RbLa2Cl6 [C2/c] by r2SCAN+rVV10 -> magnetic moment 0.00 Bohr magnetons per atom
Pb2NiN2 [Fmmm] by HSE06 -> magnetic moment 0.00 Bohr magnetons per atom